First-principles data

Within PET-OMAD-S (machine-learned potential), omeiite (OsAs$_2$) is found to have a frequency of the lowest Γ-point optical mode (negative values denote imaginary frequencies) of 115.9 cm^-1, an average linear thermal expansion coefficient at room temperature of 7.565 ppm/K, an overall Grueneisen parameter (T = 300 K) of 1.554, a C$_p$ at room temperature of 70.08 J/(mol K) and an entropy (298.15 K) of 88.65 J/(mol K).